First-principles data

Formula & Space group & Method & Result \\
\hline
FeI2 & C2/m & r2SCAN+U+rVV10 shifted to the HSE06 gap & α$_{direct}$ at λ = 589 nm 0.00 per μm \\
CsCl-type TlCl & - & r2SCAN shifted to the HSE06 gap + spin-orbit coupling & α$_{direct}$ at λ = 589 nm 0.00 per μm; ideal solar cell efficiency for a 0.5 μm thick absorber with direct absorption only 8.9 % \\
Ag1 Cl6 Fr2 In1 & Fm$\bar{3}$m & r2SCAN+rVV10 shifted to the HSE06 gap & α$_{direct}$ at λ = 589 nm 0.00 per μm; ideal solar cell efficiency for a 0.5 μm thick absorber with direct absorption only 4.8 % \\
Am2 Ge2 O7 & Fd$\bar{3}$m & r2SCAN shifted to the HSE06 gap & α$_{direct}$ at λ = 589 nm 2.4 per μm; ideal solar cell efficiency for a 0.5 μm thick absorber with direct absorption only 20.9 % \\